First-principles data

* PbCuCmSe3 (space group Cmcm): r2SCAN+rVV10 energy above the convex hull 13 meV atom⁻¹, cohesive energy per atom 4.37 eV atom⁻¹, density 8.52 g cm⁻³, total magnetic moment 0.00 μB per formula unit, formation energy per atom including spin-orbit coupling -1.071 eV atom⁻¹
* CsScTeSe (space group C2/c): HSE06 computed bandgap energy 2.74 eV
* KNaSnBr6 (space group P-31c): r2SCAN+rVV10 abs(CQ) for Na 0.634 MHz, highest nuclear quadrupole resonance frequency of sodium 0.317 MHz, zz component of the Sn electric-field-gradient tensor in its principal axis system -0.34 ×10²¹ V/m², electric field gradient asymmetry η at the tin nucleus 0.00, zz component of the Br electric-field-gradient tensor in its principal axis system 38.6 ×10²¹ V/m², electric field gradient asymmetry η at the bromine nucleus 0.17
* Cs2AuHI6 (space group I4/mmm): r2SCAN+rVV10 shifted to the HSE06 gap long-wavelength limit of the optical refractive index n∞ 2.39, optical permittivity ε_opt 5.70, RI at 589 nm 2.99, long-wavelength birefringence 0.353, birefringence at a wavelength of 589 nm 0.981, optical absorption edge at 1 μm⁻¹ (direct transitions only) 1.65 eV
* Ni2GaSeS2 (space group P1): r2SCAN energy above the convex hull 54 meV atom⁻¹, cohesive energy per atom 3.95 eV atom⁻¹, density 4.89 g cm⁻³
* Y2C3N6 (space group C2/m), +2.4% (001) biaxial strain: r2SCAN strain energy 6.905 meV atom⁻¹, mean biaxial stress (tension positive) 3.814 GPa
* Sc2Mg2Ag2CdTl (space group P-4m2): r2SCAN lightness (L*) 69, redness (a*) 10, CIELAB yellow-blue coordinate b* -7, CIELAB chroma C* 12
* EuYTl2 (space group P4/mmm), recoil-free γ-ray resonance absorption by europium-151: r2SCAN Eu Mössbauer isomer shift with respect to EuF3 -9.2 mm/s, Eu quadrupole coupling constant -4.82 mm/s, zz component of the Eu electric-field-gradient tensor in its principal axis system -3.83 ×10²¹ V/m², electric field gradient asymmetry η at the europium nucleus 0.00
* AgPdSe2 (space group R-3m): r2SCAN g(EF) 0.45 per eV per atom
* Zr2B (space group C2/m): r2SCAN optical reflectivity R at 450 nm 52 %, optical reflectivity R at 550 nm 57 %, optical reflectivity R at 633 nm 60 %, optical reflectivity R at 650 nm 60 %
* Fe2P2O7 (space group P21/c): r2SCAN+U ω_max 1216 cm^-1, highest Γ-point LO phonon wavenumber 1207 cm^-1, first moment of the normalized phonon density of states 481 cm^-1, first-moment Debye temperature 923 K, maximum phonon gap 213 cm^-1, ZPVE 89.5 meV atom⁻¹
* selenium(10-10)/bismuth oxyselenide (112) interface: r2SCAN+rVV10 work per unit area to separate the interface into two free surfaces 0.363 J/m^2, closest atomic contact across the interface 2.95 Å, interface dipole potential 0.220 eV
* La2Zr2O5Se2 (space group I4/mmm): r2SCAN percent a-axis strain at 1% volumetric strain 0.25, Δc/c0 in percent at a ΔV/V0 of 1% 0.51
* V2Ru3Ga (space group P4/mmm): r2SCAN mean Bader atomic volume of vanadium 9.1 Å³, mean Bader atomic volume of ruthenium 17.0 Å³, mean Bader atomic volume of gallium 11.2 Å³
* (130)-oriented ordered Mg0.5Zn0.5O surface (space group Pmc21): r2SCAN surface formation energy 1.33 J/m^2
* Cr(110) on Al2O3(100) (β-gallia structure): r2SCAN+rVV10 with HSE06 band edges Schottky barrier to the conduction band 2.36 eV
* monoclinic TiO (space group C2/m): r2SCAN+U frequency-pressure slope of the highest phonon mode 6.7 cm-1/GPa, Grüneisen parameter of the highest-frequency mode 2.07, minimum phonon Gruneisen parameter with a low-frequency cutoff of 50 cm-1 -0.19, bulk modulus 178 GPa
* Mg4SeTe3 (space group I-42m), +1.6% biaxial strain in the (001) plane: r2SCAN V/N 32.0 Å^3/atom
* Na2Mn2S3 (space group C2/c): r2SCAN energy above the convex hull 0.0 meV atom⁻¹, cohesive energy per atom 3.74 eV atom⁻¹, density 2.83 g cm⁻³
* Ca2Pd3O8 (space group R-3m): r2SCAN misfit strain for the best symmetry-preserving match to 4H-SiC(0001) 0.6 %, minimum matching area on 4H-SiC(0001) within 2% lattice mismatch 33 Å², in-plane strain for the best simple match to a 4H-SiC(0001) substrate without symmetry breaking 0.6 %, ε_misfit on 4H-SiC(0001) (best simple lattice match) 0.6 %
* a-In2O3–Ga2O3–SnO2–ZnO (39.4 mol% In2O3, 18.1 mol% Ga2O3, 28.3 mol% SnO2, 14.2 mol% ZnO): r2SCAN+rVV10 (remark: a learned potential made the glass) density 6.43 g cm⁻³
* ZnCr5S8 (space group I-4m2): r2SCAN hole eff. mass (ab plane) 1.6 m₀, mh* along c 5.2 m₀
* ordered YAs0.75P0.25 (space group Pm-3m): HSE06 computed bandgap energy 0.00 eV
* Ge7Si25 (space group P1), substitutional P impurity at the Ge site (PGe), lattice site 1a (0.87 0.37 0.75), growth environment most favourable for its incorporation: r2SCAN with HSE06 band edges formation energy with the Fermi level at midgap 0.35 eV